CaZrGeO₅ (P-1) by DFT-r2SCAN → electron Fröhlich coupling constant 2.28, electron polaron binding energy Ep 166 meV, electron polaron mass 0.89 m_e, average LO phonon energy 71 meV